Q: What does DFT (r2SCAN) give for Fe2ZrIn (space group Pmma)?
A: The electronic DOS at the Fermi energy is 0.54 per eV per atom.

Task: estimate the DFT (r2SCAN) result for VAlGe (space group Fdd2).
Answer: electronic DOS at the Fermi energy 0.29 per eV per atom